neodymium ytterbium sulfide NdYb3S6 (P21/m, monoclinic); r2SCAN+rVV10; E_form: -2.2 eV atom⁻¹
hafnium vanadium carbide Hf2V2C3 (C2/m, monoclinic); r2SCAN; E_form: -0.8 eV atom⁻¹